Computed values

[DFT-PBE] O3-NaVS2 in R-3m, no. 166: cell volume V (hexagonal axes, Z = 3) = 218.8 Å³
[DFT-PBEsol] TaCr in Pm-3m, no. 221: cell volume V (2 atoms) = 28.71 Å³, volume per atom = 14.35 Å³